First-principles data

Crystal, Space group, Case, Functional, Remark, Result
NaSnP, R3m, -, r2SCAN+rVV10, -, ΔHf -0.4 eV atom⁻¹
Ce₃ThPu₂N₆, C2/m, -, r2SCAN, -, theoretical energy band gap 0.0 eV
SrPt₂InSi, P4/nmm, -, r2SCAN, -, magnitude of CQ(In) 94.2 MHz; In NQR frequency ν_NQR (highest line) 15.7 MHz; zz component of the Si electric-field-gradient tensor in its principal axis system -2.00 ×10²¹ V/m²; electric field gradient asymmetry η at the silicon nucleus 0.00
C₁₆H₁₄N₂NiO₅, P1̄, -, r2SCAN+rVV10, -, closest H–O contact distance 0.99 angstrom; closest H–C contact distance 1.08 angstrom; closest C–O contact distance 1.25 angstrom; closest N–C contact distance 1.32 angstrom; distance between nearest carbon atoms 1.36 angstrom; closest Ni–O contact distance 2.02 angstrom
La₂Rh₄Ga₃, Cmce, -, r2SCAN, -, average QTAIM charge of La 1.44 e; average QTAIM charge of Rh -0.87 e; average QTAIM charge of Ga 0.20 e
Ba2LaTaO6, C2/m, "Rb substituting for Ba, 8.33% Rb", r2SCAN, -, lattice parameter along the a axis 10.55 angstrom; cell parameter along the b axis 6.103 angstrom; lattice parameter c 6.166 angstrom; average distance from the impurity site to the 5 nearest atoms 2.977 angstrom; atomic volume change ΔΩ/Ω0 0.277 %
PdGe₂, Pnnm, -, r2SCAN, -, K0 113 GPa
HfZr2Cu3Al3, Amm2, -, r2SCAN, -, shear modulus of elasticity 81.4 GPa; Young's modulus E 204 GPa; lateral contraction ratio ν 0.25; density 7.14 g/cm^3; K 136 GPa; universal anisotropic index 0.46
MgZr₃Ti, C2/m, -, r2SCAN, -, cell volume per atom 22 A^3/atom
Ag₂BiMnS₄, Pmn2₁, -, r2SCAN, -, "occupation n_4d per Ag atom 9.8; silver 4d band centre (filled states only, Fermi level at zero) -3.39 eV; occupation n_6s per Bi atom 1.9; bismuth 6s band centre (filled states only, Fermi level at zero) -10.88 eV; occupation n_6p per Bi atom 2.2; occupation n_3d per Mn atom 5.3"
Y₄O₄Te₃, Amm2, -, r2SCAN, -, CBM effective mass 0.28 mₑ
Y₅Co₂O₁₂, P1, -, r2SCAN+U, -, Y RMS displacement per axis at 298 K 0.062 angstrom; Co RMS displacement per axis at 298 K 0.055 angstrom; O RMS displacement per axis at 298 K 0.072 angstrom
C₁₄H₁₄MnN₂O₅S₂, C2/c, -, r2SCAN+rVV10 shifted to the HSE06 gap, -, "n(589 nm) at 31° from c 1.60; refractive index along the b axis at 589 nm 1.83; n (λ = 589 nm, E at 34° to a) 1.95"
AgGaOS, P2₁/c, -, r2SCAN + spin-orbit coupling, "The undoped crystal's own electrons and holes change the coefficient by 10 μV/K or more up to 10¹⁸ per cm³ at 900 K, and the second set's often at heavier doping and lower temperature too. Those values hang on the gap, and on giving electrons and holes the same relaxation time. r2SCAN usually makes a gap too narrow. HSE06 gives these bands a gap of 1.91 eV", undoped electrical conductivity over relaxation time at 900 K 0.0064 ×10¹⁸ per Ω m s
Ba₅P₃H, P6₃/mcm, -, r2SCAN+rVV10, -, me* (DOS) 0.89 mₑ; effective density of states in the conduction band at 300 K 2.1e+19 cm^-3; energy difference between the first and second conduction bands 0.00 eV; hole effective mass 0.36 mₑ; valence-band density-of-states effective mass 0.36 mₑ; NV (300 K) 5.5e+18 cm^-3
Mo₂N, P6₃/mmc, -, r2SCAN, -, magnetization M 0.0 μB per atom